Formula	Space group	Theory	Result
C14H14CoO7	C2/c, monoclinic	r²SCAN+rVV10	number of 3d electrons per cobalt atom in filled states 7.2; normalized first moment of the occupied Co 3d projected density of states about the VBM -2.08 eV; number of 1s electrons per hydrogen atom in filled states 0.6; normalized first moment of the occupied H 1s projected density of states about the VBM -7.42 eV; number of 2p electrons per carbon atom in filled states 2.6; normalized first moment of the occupied C 2p projected density of states about the VBM -5.62 eV
Pb2IF3	Cmcm	r2SCAN	number of 2p electrons per fluorine atom in filled states 5.6; normalized first moment of the occupied F 2p projected density of states about the VBM -3.70 eV
Sr2CaRh	Cmcm	r²SCAN+rVV10	number of 4d electrons per rhodium atom in filled states 9.1; rhodium 4d band centre (filled states only, Fermi level at zero) -1.66 eV
FeS2O6	P-1	r²SCAN+U	number of 3d electrons per iron atom in filled states 6.1; normalized first moment of the occupied Fe 3d projected density of states about the VBM -3.23 eV; number of 3p electrons per sulfur atom in filled states 1.6; normalized first moment of the occupied S 3p projected density of states about the VBM -6.98 eV; number of 2p electrons per oxygen atom in filled states 4.8; normalized first moment of the occupied O 2p projected density of states about the VBM -4.67 eV
CaCs4F12Mg3	R-3m, rhombohedral	r2SCAN	number of 5p electrons per cesium atom in filled states 5.9; normalized first moment of the occupied Cs 5p projected density of states about the VBM -4.29 eV; number of 2p electrons per fluorine atom in filled states 5.8; normalized first moment of the occupied F 2p projected density of states about the VBM -0.97 eV
SrFeGe3	I4mm	r2SCAN	number of 3d electrons per iron atom in filled states 6.8; iron 3d band centre (filled states only, Fermi level at zero) -2.44 eV; number of 4s electrons per germanium atom in filled states 1.6; germanium 4s band centre (filled states only, Fermi level at zero) -8.43 eV; number of 4p electrons per germanium atom in filled states 3.0; germanium 4p band centre (filled states only, Fermi level at zero) -3.13 eV
pentavanadium octasulfide	P-1, triclinic	r2SCAN	number of 3d electrons per vanadium atom in filled states 3.7; vanadium 3d band centre (filled states only, Fermi level at zero) -2.37 eV; number of 3p electrons per sulfur atom in filled states 4.6; sulfur 3p band centre (filled states only, Fermi level at zero) -3.61 eV
Br6RbThTl	P-31c, trigonal	r²SCAN+rVV10	number of 5f electrons per thorium atom in filled states 0.6; normalized first moment of the occupied Th 5f projected density of states about the VBM -1.13 eV; number of 4p electrons per bromine atom in filled states 5.4; normalized first moment of the occupied Br 4p projected density of states about the VBM -1.44 eV
BCa3O3P	P6_3/mmc, hexagonal	r2SCAN	number of 2p electrons per boron atom in filled states 1.0; normalized first moment of the occupied B 2p projected density of states about the VBM -5.72 eV; number of 3p electrons per phosphorus atom in filled states 5.0; normalized first moment of the occupied P 3p projected density of states about the VBM -0.48 eV; number of 2p electrons per oxygen atom in filled states 5.2; normalized first moment of the occupied O 2p projected density of states about the VBM -4.17 eV
Bi2CdO2Se2	P4_2/nmc, tetragonal	r2SCAN	number of 6s electrons per bismuth atom in filled states 1.8; normalized first moment of the occupied Bi 6s projected density of states about the VBM -9.51 eV; number of 6p electrons per bismuth atom in filled states 1.5; normalized first moment of the occupied Bi 6p projected density of states about the VBM -4.18 eV; number of 4d electrons per cadmium atom in filled states 10; normalized first moment of the occupied Cd 4d projected density of states about the VBM -8.02 eV
CdPt2Rb2	R-3m, rhombohedral	r²SCAN+rVV10	number of 4p electrons per rubidium atom in filled states 6.0; rubidium 4p band centre (filled states only, Fermi level at zero) -12.79 eV; number of 5d electrons per platinum atom in filled states 9.3; platinum 5d band centre (filled states only, Fermi level at zero) -2.56 eV; number of 4d electrons per cadmium atom in filled states 9.9; cadmium 4d band centre (filled states only, Fermi level at zero) -8.91 eV
ordered TlAgSe1.5S0.5	C2, monoclinic	r²SCAN+rVV10	number of 6s electrons per thallium atom in filled states 1.3; thallium 6s band centre (filled states only, Fermi level at zero) -6.69 eV; number of 6p electrons per thallium atom in filled states 1.5; number of 4d electrons per silver atom in filled states 9.8; silver 4d band centre (filled states only, Fermi level at zero) -3.45 eV; number of 4p electrons per selenium atom in filled states 4.6